{"compound": "NaMgI3", "space_group": "R-3", "method": "r2SCAN meta-GGA", "net magnetization [μB/atom]": 0.00}
{"compound": "Hf3Nb3Sn2B", "space_group": "P-62m", "method": "r2SCAN meta-GGA", "net magnetization [μB/atom]": 0.00}
{"compound": "Re5Os3Pd4", "space_group": "P3m1", "method": "r2SCAN meta-GGA", "net magnetization [μB/atom]": 0.00}
{"compound": "CoNiBe2", "space_group": "P4/mmm", "method": "GGA-PBE", "net magnetization [μB/atom]": 0.00}
{"compound": "Rb2FeF4", "space_group": "I4/mmm", "method": "GGA-PBEsol", "net magnetization [μB/atom]": 0.00}
{"compound": "LiBiTe2", "space_group": "R-3m", "method": "HSE06 hybrid DFT", "net magnetization [μB/atom]": 0.00}
{"compound": "YScSe3", "space_group": "Pnma", "method": "r2SCAN+rVV10", "net magnetization [μB/atom]": 0.00}
{"compound": "LuZrSb", "space_group": "I4/mmm", "method": "r2SCAN+rVV10", "net magnetization [μB/atom]": 0.00}